Task: estimate the HSE result for double perovskite Ba2ScTaO6.
Answer: cell volume V (40 atoms) 555.6 Å³

Q: What does r²SCAN give for rhombohedral ordered Ge0.25Si0.75 (space group R3m, no. 160)?
A: The unit cell volume (hexagonal axes) is 497.4 Å³, the number of atoms in the cell is 24 and the volume per atom is 20.73 Å³.